Mg3MoN3 (Cmcm) (at 600 K) was studied in DFT-r2SCAN, where its lattice thermal conductivity (a) equals 4.7 W/(m K), its lattice thermal conductivity (b) equals 4.1 W/(m K) and its lattice thermal conductivity (c) equals 4.9 W/(m K). Within DFT-HSE06, the Mg_{Si}–Al_{Si} center in quartz (SiO2) (#154) is found to have a net spin moment (charge -1) of 0 μB and a net spin moment (charge -2) of 1 μB. The (001) surface plane of Mg1 Ni1 Sc1 (#63) (3.8 Å film) was studied in HSEsol, where its calculated band gap equals 0.00 eV. Cd4 Te5 Zn1 (#160) (temperature: 300) was studied in Boltzmann equation in PBEsol, where its mean lattice thermal conductivity at 300 K by the Boltzmann equation in PBEsol equals 3.86 W/(m K), its lattice thermal conductivity in its worst direction at 300 K by the Boltzmann equation in PBEsol equals 3.69 W/(m K), its ratio of the best direction's lattice thermal conductivity to the worst's at 300 K by the Boltzmann equation in PBEsol equals 1.07, its mean width of the phonons, as a share of their frequency, at 300 K by the Boltzmann equation in PBEsol equals 2.21 % and its share of the lattice thermal conductivity that is tunnelling between modes at 300 K by the Boltzmann equation in PBEsol equals 2.83 %.